Pd6Au2Bi (C2/m) by DFT (r2SCAN) → states at the Fermi level per eV per atom of its element (Pd 4d) 0.49, states at the Fermi level per eV per atom of its element (Au 5d) 0.099, states at the Fermi level per eV per atom of its element (Bi 6s) 0.070, states at the Fermi level per eV per atom of its element (Bi 6p) 0.40
ScHf2Ru3 (P-3m1) by DFT (r2SCAN) → states at the Fermi level per eV per atom of its element (Sc 3d) 0.16, states at the Fermi level per eV per atom of its element (Hf 5d) 0.20, states at the Fermi level per eV per atom of its element (Ru 4d) 0.17
Hf2ZrRu3 (P4/mmm) by DFT (r2SCAN) → states at the Fermi level per eV per atom of its element (Hf 5d) 0.17, states at the Fermi level per eV per atom of its element (Zr 4d) 0.25, states at the Fermi level per eV per atom of its element (Ru 4d) 0.12
Sc5Bi4 (I4/m) by r2SCAN+rVV10 → states at the Fermi level per eV per atom of its element (Sc 3d) 0.78, states at the Fermi level per eV per atom of its element (Bi 6s) 0.003, states at the Fermi level per eV per atom of its element (Bi 6p) 0.059
PdTi6S12 (C2/m) by DFT (r2SCAN) → states at the Fermi level per eV per atom of its element (Pd 4d) 0.50, states at the Fermi level per eV per atom of its element (Ti 3d) 0.42, states at the Fermi level per eV per atom of its element (S 3p) 0.086
Ba4Pd2Zn (Cm) by DFT (r2SCAN) → states at the Fermi level per eV per atom of its element (Ba 5d) 0.70, states at the Fermi level per eV per atom of its element (Pd 4d) 0.071, states at the Fermi level per eV per atom of its element (Zn 3d) 0.003
Ti4Ir7Si6 (Im-3m) by DFT (r2SCAN) → states at the Fermi level per eV per atom of its element (Ti 3d) 0.74, states at the Fermi level per eV per atom of its element (Ir 5d) 0.17, states at the Fermi level per eV per atom of its element (Si 3p) 0.068
Y4GeSe3 (Cmmm) by DFT (r2SCAN) → states at the Fermi level per eV per atom of its element (Y 4d) 0.55, states at the Fermi level per eV per atom of its element (Ge 4s) 0.003, states at the Fermi level per eV per atom of its element (Ge 4p) 0.10, states at the Fermi level per eV per atom of its element (Se 4p) 0.066
La4NiIn (P2_1/m) by DFT (r2SCAN) → states at the Fermi level per eV per atom of its element (La 5d) 0.87, states at the Fermi level per eV per atom of its element (La 4f) 0.090, states at the Fermi level per eV per atom of its element (Ni 3d) 0.25, states at the Fermi level per eV per atom of its element (In 5s) 0.032, states at the Fermi level per eV per atom of its element (In 5p) 0.55
CsGa7 (R-3m) by DFT (r2SCAN) → states at the Fermi level per eV per atom of its element (Ga 4s) 0.092, states at the Fermi level per eV per atom of its element (Ga 4p) 0.13
V3Mn3Si2 (R32) by DFT (r2SCAN) → states at the Fermi level per eV per atom of its element (V 3d) 0.74, states at the Fermi level per eV per atom of its element (Mn 3d) 0.78, states at the Fermi level per eV per atom of its element (Si 3p) 0.13
BaRh2Ga5 (Immm) by DFT (r2SCAN) → states at the Fermi level per eV per atom of its element (Ba 5d) 0.36, states at the Fermi level per eV per atom of its element (Rh 4d) 0.47, states at the Fermi level per eV per atom of its element (Ga 4s) 0.041, states at the Fermi level per eV per atom of its element (Ga 4p) 0.34
Fe2Pt4Cu3 (C2/m) by DFT (r2SCAN) → states at the Fermi level per eV per atom of its element (Fe 3d) 0.54, states at the Fermi level per eV per atom of its element (Pt 5d) 0.29, states at the Fermi level per eV per atom of its element (Cu 3d) 0.12
MgRuZn3 (P2/m) by DFT (r2SCAN) → states at the Fermi level per eV per atom of its element (Ru 4d) 1.03, states at the Fermi level per eV per atom of its element (Zn 3d) 0.009
YAgAl3 (I4mm) by DFT (r2SCAN) → states at the Fermi level per eV per atom of its element (Y 4d) 0.39, states at the Fermi level per eV per atom of its element (Ag 4d) 0.029, states at the Fermi level per eV per atom of its element (Al 3p) 0.15
Ca5P3 (P6_3/mcm) by DFT (r2SCAN) → states at the Fermi level per eV per atom of its element (Ca 3d) 0.056, states at the Fermi level per eV per atom of its element (P 3p) 0.014